At the r²SCAN level, MgK₂Si₄O₁₀ (P-1) shows an average electron effective mass of 0.52 mₑ.

At the r²SCAN level, Pu₂NaRb₃O₉ (P-3m1) shows an average electron effective mass of 4.20 mₑ.